At the r²SCAN+rVV10 level, C24H30B2N2O2 [P-1] shows a B/G of 2.16, a longitudinal speed of sound of 3.83 km/s, a transverse sound velocity of 2.05 km/s, a Debye sound velocity v_D of 2.29 km/s, a Θ_D of 338 K and a theoretical minimum κ_L of 1.1 W/m-K. According to HSE06, Cs₂HgSb₄S₈ [P-1] has a calculated minimum direct energy gap of 2.53 eV, a calculated E_gap with SO coupling of 2.47 eV and a calculated direct gap E_g,dir with spin-orbit coupling included of 2.51 eV. At the r²SCAN with HSE06 band edges level, a C_Ge center in orthorhombic Ca₂Ge (in the growth that favours it most) shows a formation energy at the VBM for charge state +2 of 2.34 eV, a formation energy at the VBM for charge state +1 of 2.32 eV and a formation energy at the VBM for charge state 0 of 1.70 eV. At the r²SCAN level, Zr₂GeTe [R3m] shows an enthalpy of formation of -1.0 eV atom⁻¹.